DFT results

DFT (r2SCAN) run on cubic Ga2YCa in Fm-3m finished: cell volume (Z = 4) = 373.1 Å³
DFT (r2SCAN) run on trigonal Y3LaO6 in P3m1 finished: cell volume (Z = 1) = 142.6 Å³
r2SCAN+rVV10 run on monoclinic C4H6Cl4Cu4N4 in P21/c finished: cell volume (Z = 2) = 554.0 Å³, volume per atom = 12.59 Å³
rev-vdW-DF2 run on zinc-blende ZnS in F-43m finished: cell volume = 158.5 Å³, number of formula units Z = 4
WC run on hexagonal Nb2TaN3 in P-62m finished: cell volume (Z = 1) = 64.52 Å³, volume per atom = 10.75 Å³
DFT-PBEsol run on B6SbP5 in P31m finished: cell volume (Z = 1) = 149.0 Å³
DFT-PBE run on trigonal HgLiB2C2 in P-3m1 finished: cell volume = 65.54 Å³, number of atoms in the cell = 6
DFT-PBEsol run on monoclinic LaSbCN2 in P21/m finished: cell volume (Z = 2) = 183.0 Å³
DFT (LDA) run on rhombohedral CrSiTe3 in R-3 finished: cell volume (hexagonal axes, 30 atoms) = 788.0 Å³
rSCAN run on tetragonal Al3AsSb2 in I-4m2 finished: cell volume = 326.3 Å³, number of formula units Z = 2
MACE-MPA-0+D3(BJ) (machine-learned potential) run on trigonal GaIn3Ba2O8 in P3 finished: cell volume = 261.9 Å³, number of formula units Z = 1, volume per atom = 18.70 Å³
DFT-PBEsol run on orthorhombic Pd2YbSi in Pnma finished: cell volume (Z = 4) = 271.0 Å³, volume per atom = 16.94 Å³